DFT results

rVV10 run on Hf4S4SeTe3 (P3m1, #156), Br at the S position (BrS) (site 2 of 4), 1/12 substitution finished: DOS near E_F (about ±0.4 eV) = 0.339 states/eV per atom
HSE12 run on ScAl2Si (I-4m2, #119), Pb at the Si position (PbSi), x_Pb = 20% finished: DOS near E_F (about ±0.4 eV) = 0.286 states/eV per atom
WC run on Sc3PdCu8 (P3m1, #156), neutral Pd-on-Sc antisite (PdSc) (next to 12 Cu and 4 Sc), 36-atom simulation cell finished: DOS near E_F (about ±0.4 eV) = 0.578 states/eV per atom
PBEsol run on BaVSe2H (P4/mmm, #123) (remark: not the ground state) finished: DOS near E_F (about ±0.4 eV) = 0.695 states/eV per atom, maximum local spin moment = 1.609 Bohr magnetons
optB88-vdW run on Zr2MoSn2Se10 (P3m1, #156) finished: DOS near E_F (about ±0.4 eV) = 0.291 states/eV per atom
r2SCAN+D3(BJ) run on NbZr2Ru4Ge2Si2 (Immm, #71) finished: DOS near E_F (about ±0.4 eV) = 0.507 states/eV per atom
LDA run on Y3Ir2In4 (P-6), Au substituting for Ir (next to 3 In and 6 Y), 25% Au finished: DOS near E_F (about ±0.4 eV) = 0.531 states/eV per atom
PBEsol run on Sc3NiCu2 (Cmmm, #65) finished: DOS near E_F (about ±0.4 eV) = 0.731 states/eV per atom
r²SCAN run on Pd4CuNiIn6 (I4/mmm, #139) finished: DOS near E_F (about ±0.4 eV) = 0.283 states/eV per atom, VRH shear modulus G = 33.81 GPa, Young's modulus (Voigt–Reuss–Hill average) = 93.17 GPa, elastic constant C11 = 187.3 GPa, elastic constant C12 = 73.32 GPa, elastic constant C13 = 118.6 GPa
MGGAC run on La4Pt3O8 (I4/mmm, #139), with the lattice vectors of La4Ni3O8 finished: DOS near E_F (about ±0.4 eV) = 0.224 states/eV per atom
r²SCAN run on TiMoC (R3m, #160), N at the C position (NC) (site 2 of 2), 1/8 substitution finished: DOS near E_F (about ±0.4 eV) = 0.672 states/eV per atom
r²SCAN run on TiTaMoAl (Cmm2, #35) finished: DOS near E_F (about ±0.4 eV) = 0.523 states/eV per atom, highest Gamma-point phonon wavenumber of the calculated cell = 330.3 cm^-1